Calculated properties

r2SCAN predicts that spinel MgSc2Te4 has a CBM shift per unit temperature at 300 K excluding lattice expansion of 0.03 meV/K, a zero-point renormalization of the conduction band minimum at fixed lattice parameters of -20 meV and a phonon-induced CBM shift at T = 300 K in a fixed cell of -7 meV.

r2SCAN predicts that Hf(AsO4)F [No. 12] has a slope of the VB edge energy vs. temperature at T = 300 K in a fixed cell of 0.95 meV/K, a VBM ZPR (fixed lattice) of 471 meV and a VB edge energy shift ΔEv at 300 K excluding lattice expansion of 656 meV.

r2SCAN predicts that CaY2O4 [Fd-3m] has a CBM shift per unit temperature at 300 K excluding lattice expansion of -0.13 meV/K, a zero-point renormalization of the conduction band minimum at fixed lattice parameters of -175 meV and a phonon-induced CBM shift at T = 300 K in a fixed cell of -189 meV.

r2SCAN gives CuAu-ordered Ga2AsP a CBM shift per unit temperature at 300 K excluding lattice expansion of -0.23 meV/K, a zero-point renormalization of the conduction band minimum at fixed lattice parameters of -33 meV and a phonon-induced CBM shift at T = 300 K in a fixed cell of -83 meV.

r2SCAN predicts that HfZr3O8 [No. 121] has a slope of the VB edge energy vs. temperature at T = 300 K in a fixed cell of 0.52 meV/K, a VBM ZPR (fixed lattice) of 346 meV and a VB edge energy shift ΔEv at 300 K excluding lattice expansion of 437 meV.

r2SCAN predicts that CdZn3Se4 [No. 38] has a slope of the VB edge energy vs. temperature at T = 300 K in a fixed cell of 0.15 meV/K, a VBM ZPR (fixed lattice) of 33 meV and a VB edge energy shift ΔEv at 300 K excluding lattice expansion of 65 meV.

r2SCAN gives DyAlO3 perovskite a CBM shift per unit temperature at 300 K excluding lattice expansion of -0.43 meV/K, a zero-point renormalization of the conduction band minimum at fixed lattice parameters of -293 meV and a phonon-induced CBM shift at T = 300 K in a fixed cell of -364 meV.

r2SCAN gives SbSiTe3 [R-3] a slope of the VB edge energy vs. temperature at T = 300 K in a fixed cell of -0.02 meV/K, a VBM ZPR (fixed lattice) of 13 meV and a VB edge energy shift ΔEv at 300 K excluding lattice expansion of 9 meV.

r2SCAN gives PbTi2O5 [No. 59] a CBM shift per unit temperature at 300 K excluding lattice expansion of -0.29 meV/K, a zero-point renormalization of the conduction band minimum at fixed lattice parameters of -222 meV and a phonon-induced CBM shift at T = 300 K in a fixed cell of -276 meV.

r2SCAN predicts that Ag2SnGeS4 [No. 31] has a CBM shift per unit temperature at 300 K excluding lattice expansion of -0.55 meV/K, a zero-point renormalization of the conduction band minimum at fixed lattice parameters of -79 meV and a phonon-induced CBM shift at T = 300 K in a fixed cell of -200 meV.

r2SCAN predicts that CdGaON [No. 29] has a CBM shift per unit temperature at 300 K excluding lattice expansion of -0.11 meV/K, a zero-point renormalization of the conduction band minimum at fixed lattice parameters of -51 meV and a phonon-induced CBM shift at T = 300 K in a fixed cell of -71 meV.

r2SCAN gives cubic AlP a slope of the VB edge energy vs. temperature at T = 300 K in a fixed cell of 0.23 meV/K, a VBM ZPR (fixed lattice) of 61 meV and a VB edge energy shift ΔEv at 300 K excluding lattice expansion of 104 meV.